First-principles data

formula, symmetry, method, result
orthorhombic La₅Sb₂As₂, Cmce, r2SCAN+rVV10, conventional cell volume 1104 Å³; number of formula units Z 4
monoclinic NiMgY₄, C2/c, r2SCAN, conventional cell volume 664.6 Å³; number of formula units Z 4
tetragonal Zn₄PdPt₂, I4/mmm, r2SCAN+SOC, conventional cell volume 215.7 Å³; number of atoms in the cell 14
trigonal PSe, P3̄m1, PET-OMat-S+D3(BJ) (machine-learned potential), conventional cell volume 233.8 Å³; number of atoms in the cell 12; volume per atom 19.48 Å³
monoclinic VTaZrSi₆, P2, PBEsol, conventional cell volume 129.2 Å³; number of atoms in the cell 9
tetragonal AgPt₅, P4/mmm, r2SCAN, conventional cell volume (6 atoms) 93.47 Å³
monoclinic Ga₂TeSeS, Cc, r2SCAN+rVV10, conventional cell volume 521.6 Å³; number of atoms in the cell 20
tetragonal Al₂Ir₄MoNb, P4/mmm, PBEsol, conventional cell volume (Z = 1) 113.7 Å³; volume per atom 14.22 Å³
orthorhombic silicon disulfide, Pna2₁, SCAN+rVV10, conventional cell volume 257.7 Å³; number of formula units Z 4
monoclinic Nb₄Cu₃O₁₄, P2₁/c, r2SCAN, conventional cell volume (Z = 2) 467.0 Å³
cubic CeNa₃F₈, Pm3̄m, r2SCAN, conventional cell volume 160.9 Å³; number of atoms in the cell 12
monoclinic VW₂C₃, Cm, PET-OMat-S (machine-learned potential), conventional cell volume 121.6 Å³; number of atoms in the cell 12
hexagonal NbHfCSe, P6̄m2, r2SCAN, conventional cell volume 122.0 Å³; number of atoms in the cell 8
trigonal Cu₃Ag₄Co, P3m1, PBEsol, conventional cell volume (Z = 1) 112.6 Å³; volume per atom 14.08 Å³
rhombohedral silver niobate, R3c, HSE06, "conventional cell volume (hexagonal axes, 30 atoms) 368.7 Å³; volume per atom 12.29 Å³"
α-lead dioxide, -, r2SCAN, conventional cell volume (Z = 4) 164.4 Å³
orthorhombic Sn₂Ag₃Pd₃, Pmm2, PET-OMat-S (machine-learned potential), conventional cell volume (Z = 1) 141.6 Å³
hexagonal SnTa₂ZrC₂, P6̄m2, r2SCAN, conventional cell volume (Z = 4) 365.3 Å³
trigonal PtHf₂S₃Se₃, P3m1, vdW-DF3-opt2, conventional cell volume 199.1 Å³; number of atoms in the cell 9
tetragonal Co₂NbMoSi₄, P4̄m2, SevenNet-0 (machine-learned potential), conventional cell volume 104.9 Å³; number of atoms in the cell 8
Co2PtS3, P-4m2, r2SCAN+rVV10, conventional cell volume (Z = 2) 213.0 Å³
monoclinic Ti₈C₂N, C2/m, r2SCAN, conventional cell volume 305.1 Å³; number of atoms in the cell 22
Hf3RuRh4, Pbam, r2SCAN, conventional cell volume (Z = 2) 257.6 Å³
Pt, Fm-3m, r2SCAN, conventional cell volume (4 atoms) 61.65 Å³
monoclinic PtHfSi, P2₁/m, r2SCAN, conventional cell volume 288.7 Å³; number of formula units Z 6
4H-zinc sulfide, -, PBE, conventional cell volume (Z = 4) 161.5 Å³
trigonal InBa₂LiTe₃, P3m1, r2SCAN+rVV10, conventional cell volume 268.7 Å³; number of formula units Z 1
hexagonal Nb₅TaN₆, P6̄2m, r2SCAN, conventional cell volume 127.8 Å³; number of formula units Z 1
monoclinic Zn₃Mg₂S₄Se, Cm, HSE06, conventional cell volume (20 atoms) 433.3 Å³
tetragonal iron indium sulfide, I4̄, HSE06, conventional cell volume (Z = 2) 348.7 Å³; volume per atom 24.91 Å³
cubic TlCa₃, Fm3̄m, r2SCAN, conventional cell volume 521.6 Å³; number of formula units Z 4
TbYB4, P6/mmm, r2SCAN+rVV10, conventional cell volume (6 atoms) 73.02 Å³